Formula; Symmetry; System; Functional; Remark; Result; measured
B19 PdTi; Pmma, #51; -; r2SCAN meta-GGA; -; ΔHf -0.55 eV/atom; -
Pb(111) on rock salt-structured BaO(001); -; -; r²SCAN+rVV10; -; equilibrium interfacial distance d0 3.20 Å; -
Pd3Te4; R-3m, #166; -; HSE06 hybrid DFT; -; calculated E_gap 0.00 eV; Pd1.5Te2 (alloy): band gap 0 eV (a metal, no gap)
cubic CoSi(100)/cubic PbSe(100) interface; -; -; r²SCAN+rVV10; -; shortest nearest-neighbor distance across the interface 2.43 Å; -
HfGd2O5; Pnma, #62; -; r²SCAN shifted to the HSE06 gap; -; "photon energy at which the direct absorption coefficient reaches 1 μm⁻¹ 5.70 eV; calculated energy difference ΔE (absorption onset minus band gap) 0.27 eV; photon energy at which the direct absorption coefficient reaches 10 μm⁻¹ 6.08 eV; α at 589 nm (direct transitions only) 0.00 per μm; theoretical maximum power conversion efficiency of a 0.5 μm thick solar cell from direct absorption 0.0 %"; -
Mn4(C2O4)(PO4)2·2H2O; P21/c, #14; -; r²SCAN+U+rVV10; -; "C11 96.2 GPa; C12 35.3 GPa; C13 53.9 GPa; C22 123 GPa; C23 49.4 GPa; C33 115 GPa"; -
PaBa2Tl3S6; C2/m, #12; -; r²SCAN+rVV10; -; "shortest Pa–S distance 2.64 Å; shortest Tl–S distance 3.08 Å; shortest Ba–S distance 3.11 Å"; -
orthorhombic Ca2Si(001)/tetragonal Sr3Ti2O7(001) interface; -; -; r²SCAN+rVV10; -; "work per unit area to separate the interface into two free surfaces 0.93 J/m2; shortest nearest-neighbor distance across the interface 2.23 Å; interface dipole 1.40 eV"; -
FeTl4F6; P4/mnc, #128; -; r²SCAN+U; -; "number of 6s electrons per thallium atom in filled states 1.8; occupied Tl 6s band centre relative to the VBM -4.38 eV; number of 6p electrons per thallium atom in filled states 0.5; occupied Tl 6p band centre relative to the VBM -4.82 eV; number of 3d electrons per iron atom in filled states 6.1; occupied Fe 3d band centre relative to the VBM -3.25 eV"; -
Sc3KAs2Te2; R-3m, #166; -; r2SCAN meta-GGA; -; K0 54 GPa; -
PaBaNaO4; Imma, #74; -; HSE06 hybrid DFT; -; "calculated minimum direct energy gap 5.00 eV; calculated band-gap energy (incl. SOC) 4.68 eV; calculated SOC-corrected minimum direct gap 4.75 eV"; -
fcc Cu(110)/cubic CdS(110) interface; -; -; r²SCAN+rVV10; this method failed a lab check: work of separation; work per unit area to separate the interface into two free surfaces 1.42 J/m2; -
Bi2LaO4Se; P4/mmm, #123; -; r2SCAN meta-GGA; -; DOS at the Fermi level (SOC included) 0.20 per eV per atom; -
HoMn6Ge6; P6/mmm; (20-21) surface; r2SCAN meta-GGA; -; surface energy 1.44 J/m2; -
Al3IrTa2; P63/mmc, #194; at 16 gigapascals; optB88-vdW; -; calculated E_gap 0.00 eV; -
RhCeNaH6; F-43m, #216; -; r2SCAN meta-GGA; -; "free-carrier plasma frequency 2.14 eV; Fermi-surface rms average of vF 2.62 ×10⁵ m/s; resistivity–mean free path product (ρλ) 29.0 ×10⁻¹⁶ Ω m²"; -